DFT results

Compound & Theory & Remark & Result \\
\hline
NdTe(100)/hexagonal MoS2(0001) Schottky contact & r2SCAN+rVV10 with HSE06 band edges & this method failed a lab check: a barrier's change between two metals on one substrate; 4f levels left out & electron barrier 0.460 eV; hole barrier 0.987 eV \\
Tl(0001) on CaSnO3(001) (orthorhombic perovskite structure) & r2SCAN+rVV10 with HSE06 band edges & - & electron barrier 0.836 eV \\